{"compound": "tetragonal ZrTmSb", "space_group": "I4/mmm, no. 139", "method": "DFT (PBEsol)", "total magnetic moment [μB per formula unit]": 1.27}
{"compound": "Cr2TaNbC4", "space_group": "Cmmm", "method": "DFT (PBEsol)", "remark": "another spin order may be lower", "magnetic moment per formula unit [μB]": 3.53}
{"compound": "tetragonal Al5Fe2Ti", "space_group": "I4/mmm, no. 139", "method": "DFT (r2SCAN)", "magnetic moment [μB/formula unit]": 4.46}
{"compound": "hexagonal YLuO3", "space_group": "P63/mmc, no. 194", "method": "r²SCAN0", "net magnetic moment [μB/formula unit]": 0.00}
{"compound": "perovskite GaSmO3", "method": "r²SCAN+rVV10", "remark": "4f moments left out", "total magnetic moment per formula unit [μB]": 0.00}
{"compound": "orthorhombic PdNbTe5", "space_group": "Cmcm, no. 63", "method": "r²SCAN+rVV10", "total magnetic moment per formula unit [μB]": 0.00}
{"compound": "orthorhombic Al5ReMn2", "space_group": "Amm2, no. 38", "method": "DFT (PBEsol)", "remark": "another spin order may be lower", "net moment [μB/formula unit]": 4.77}
{"compound": "cubic PdAsTe", "space_group": "P213, no. 198", "method": "DFT (PBE)", "total magnetic moment [μB per formula unit]": 0.00}
{"compound": "cubic ZnRuMg2", "space_group": "Fm-3m, no. 225", "method": "DFT (r2SCAN)", "net magnetic moment [μB/formula unit]": 0.00}
{"compound": "tetragonal InCsBr4", "space_group": "I-4, no. 82", "method": "DFT (r2SCAN)", "total magnetic moment per formula unit [μB]": 0.00}
{"compound": "orthorhombic MnNiLiO4", "space_group": "Imma, no. 74", "method": "DFT (r2SCAN)", "total magnetic moment [μB per formula unit]": 1.00}
{"compound": "MgMnSi", "space_group": "P4/nmm", "method": "rVV10", "remark": "other calculations of this phase find no net moment", "total magnetic moment per formula unit [μB]": 1.69}